With DFT (r2SCAN), we obtain for Ba(SCN)$_2$ (barium thiocyanate) (space group C2/c) a net magnetic moment μ of 0.0 μB/atom. With r2SCAN+rVV10, we obtain for LiSbS$_2$ (space group P4$_1$2$_1$2) a net magnetic moment μ of 0.0 μB/atom. Calculations on Li$_3$GaF$_6$ (trilithium hexafluorogallate) (space group C2/m) with DFT (r2SCAN) yield a net magnetic moment μ of 0.0 μB/atom. With hybrid DFT (HSE06), we obtain for ScOF (scandium oxide fluoride) (space group Imma) a net magnetic moment μ of 0.0 μB/atom. Calculations on Pt$_7$Rh$_2$B (space group R3m) with DFT (r2SCAN) yield a net magnetic moment μ of 0.1 μB/atom. With r2SCAN+rVV10, we obtain for Pb2GeCl6 (space group P31m) a net magnetic moment μ of 0.0 μB/atom. With DFT (r2SCAN), we obtain for LiH4Cl5 (space group I-4) a net magnetic moment μ of 0.0 μB/atom. Calculations on In$_2$Pt$_3$Sr (space group P6mm) with DFT (r2SCAN) yield a net magnetic moment μ of 0.0 μB/atom. With DFT (r2SCAN), we obtain for BaAl$_2$O$_4$ (barium monoaluminate) (space group I$\bar{4}$) a net magnetic moment μ of 0.0 μB/atom. Calculations on Pb$_6$SiO$_8$ (space group F$\bar{4}$3m) with DFT (r2SCAN) yield a net magnetic moment μ of 0.0 μB/atom. With DFT (r2SCAN), we obtain for MgThN2 (space group P3m1) a net magnetic moment μ of 0.0 μB/atom. Calculations on IrNaO$_3$ (space group Imma) with DFT (r2SCAN) (remark: the magnetic order is undecided) yield a net magnetic moment μ of 0.4 μB/atom.